Computed values

Task: estimate the WC result for Mg2GeZnO4 (R3m, #160).
Answer: cell volume (hexagonal axes) 251.8 Å³, number of atoms in the cell 24 and volume per atom 10.49 Å³

Q: What does DFT-PBEsol give for CaYAg2Ga4 (Amm2)?
A: The cell volume is 304.6 Å³, the number of atoms in the cell is 16 and the volume per atom is 19.04 Å³.

Q: What does r2SCAN+rVV10 give for Sc2AgAsTe2 (R-3m, #166)?
A: The cell volume (hexagonal axes, Z = 3) is 430.0 Å³ and the volume per atom is 23.89 Å³.

Q: What does r2SCAN+rVV10 give for CuSi2P3 (Imm2, #44)?
A: The cell volume (12 atoms) is 212.8 Å³.

Q: What does PET-OMAD-S (machine-learned potential) give for Al5PAsSb3 (Imm2)?
A: The cell volume (20 atoms) is 517.6 Å³.

Q: What does DFT-r2SCAN give for AlRuTa2 (Immm, #71)?
A: The cell volume (8 atoms) is 127.2 Å³.

Q: What does r2SCAN+D3 give for NaBa2Cu3S5 (C2/m)?
A: The cell volume (44 atoms) is 917.8 Å³.

Task: estimate the r2SCAN+rVV10 result for NiCu4 (I4/m, #87).
Answer: cell volume 110.5 Å³ and number of atoms in the cell 10

Q: What does DFT-PBEsol give for Pt3Ru (P4/mmm, #123)?
A: The cell volume (4 atoms) is 58.32 Å³.

Q: What does DFT-r2SCAN give for Pt4SeS3 (I-42m, #121)?
A: The cell volume (16 atoms) is 310.3 Å³.

Task: estimate the PET-OMat-S (machine-learned potential) result for PdSiS (Pca2_1, #29).
Answer: cell volume 199.9 Å³ and number of formula units Z 4

Q: What does DFT-PBE give for In4AsP3 (P-43m)?
A: The cell volume is 217.6 Å³ and the number of formula units Z is 1.

Q: What does DFT-PBE give for L10 CdPt?
A: The cell volume is 35.00 Å³ and the number of formula units Z is 1.

Task: estimate the r2SCAN+D4 result for LuOCl (lutetium oxychloride) (P4/nmm, #129).
Answer: cell volume (6 atoms) 95.64 Å³

Q: What does PET-MAD-S 1.6 (machine-learned potential) give for Sn2Ge2Te3Se5 (P1, #1)?
A: The cell volume is 385.8 Å³, the number of atoms in the cell is 12 and the volume per atom is 32.15 Å³.

Task: estimate the DFT-HSE06 result for Ti2Hf3Mg5Cu10O20 (C2/m, #12).
Answer: cell volume 975.2 Å³ and number of formula units Z 2

Q: What does optB88-vdW give for wittichenite Cu3BiS3?
A: The cell volume is 542.1 Å³, the number of atoms in the cell is 28 and the volume per atom is 19.36 Å³.

Task: estimate the r2SCAN+U+rVV10 result for TiNaBr4 (P2/m, #10).
Answer: cell volume (6 atoms) 169.8 Å³

Q: What does DFT-r2SCAN give for TiNiAl (Cmcm)?
A: The cell volume (24 atoms) is 330.2 Å³.

Task: estimate the DFT-r2SCAN result for PdPb2TeO6 (R-3, #148).
Answer: cell volume (hexagonal axes) 409.8 Å³, number of formula units Z 3 and volume per atom 13.66 Å³

Q: What does DFT-PBEsol give for VW2TiSi8 (P4/mmm)?
A: The cell volume (Z = 1) is 159.0 Å³.

Task: estimate the DFT-r2SCAN result for C40 tantalum digermanide.
Answer: cell volume (Z = 3) 144.3 Å³ and volume per atom 16.03 Å³

Q: What does SevenNet-0 (machine-learned potential) give for Pt3In2Te2 (R-3m)?
A: The cell volume (hexagonal axes) is 477.6 Å³ and the number of atoms in the cell is 21.

Task: estimate the DFT-PBEsol result for BiAlCa2O6 (I4/m, #87).
Answer: cell volume (Z = 2) 235.9 Å³

Q: What does DFT-r2SCAN give for KFe3SiO7 (Cm)?
A: The cell volume is 326.9 Å³, the number of formula units Z is 2 and the volume per atom is 13.62 Å³.

Task: estimate the MACE-MPA-0 (machine-learned potential) result for HfWO5 (Pm).
Answer: cell volume (7 atoms) 102.5 Å³

Task: estimate the PET-MAD-S 1.6 (machine-learned potential) result for Mg5SeS2Te2 (Imm2, #44).
Answer: cell volume (20 atoms) 548.1 Å³

Q: What does r2SCANh give for Na2Ti2Sb2O (I4/mmm)?
A: The cell volume is 286.4 Å³ and the number of atoms in the cell is 14.

Task: estimate the PET-OMat-S+D3(BJ) (machine-learned potential) result for PbSnAs2 (R3m).
Answer: cell volume (hexagonal axes) 405.8 Å³ and number of formula units Z 3

Q: What does optB86b-vdW give for Ti5Ge3 (P63/mcm)?
A: The cell volume (16 atoms) is 254.2 Å³ and the volume per atom is 15.89 Å³.

Q: What does DFT-PBE give for AgFeNdSi3 (P-6m2, #187)?
A: The cell volume is 98.77 Å³ and the number of formula units Z is 1.

Task: estimate the PET-OMat-S+D3(BJ) (machine-learned potential) result for zinc-blende mercury selenide (F-43m, #216).
Answer: cell volume 236.3 Å³ and number of formula units Z 4